Computed values

spinel Ga2MgO4 (#227)
functional: DFT-HSE06
unit cell volume (56 atoms): 579.6 Å³

Si4CGe3 (#156)
functional: r²SCAN+rVV10
unit cell volume (8 atoms): 147.4 Å³

orthorhombic KCN (#59)
functional: DFT (LDA)
unit cell volume: 121.4 Å³
number of formula units Z: 2
volume per atom: 20.24 Å³

Ir3Ni3WTa (#187)
functional: DFT-r2SCAN
unit cell volume (8 atoms): 107.6 Å³

Hg4Au3AgTe4I4 (#6)
functional: PET-OMAD-S (machine-learned potential)
unit cell volume (16 atoms): 526.0 Å³
volume per atom: 32.88 Å³

Ba2SmInTe5 (Cmc21)
functional: PBE+D3
unit cell volume: 1283 Å³
number of formula units Z: 4
volume per atom: 35.63 Å³

Pd2MgTb2 (#127)
functional: DFT-r2SCAN
unit cell volume: 222.0 Å³
number of atoms in the cell: 10

Hf2SSe3 (#156)
functional: PET-MAD-S 1.6+D3(BJ) (machine-learned potential)
unit cell volume: 146.0 Å³
number of formula units Z: 1

InP (Cmc21)
functional: DFT-PBE
unit cell volume (8 atoms): 210.3 Å³

NaNGeO (#160)
functional: DFT-r2SCAN
unit cell volume (hexagonal axes): 209.0 Å³
number of formula units Z: 3

Ba2AsBr (#166)
functional: vdW-DF-cx
unit cell volume (hexagonal axes): 448.1 Å³
number of atoms in the cell: 12

CsNaHfO3 (I4mm)
functional: DFT-r2SCAN
unit cell volume: 198.5 Å³
number of formula units Z: 2

HfSc (#187)
functional: DFT-r2SCAN
unit cell volume (Z = 1): 46.38 Å³
volume per atom: 23.19 Å³

Bi2InSe4 (#166)
functional: DFT (LDA)
unit cell volume (hexagonal axes, Z = 3): 548.3 Å³
volume per atom: 26.11 Å³

CaC2As2 (#6)
functional: DFT-r2SCAN
unit cell volume: 1066 Å³
number of atoms in the cell: 60
volume per atom: 17.76 Å³

YMnFeSi2 (C2)
functional: DFT-PBEsol
unit cell volume: 445.2 Å³
number of atoms in the cell: 30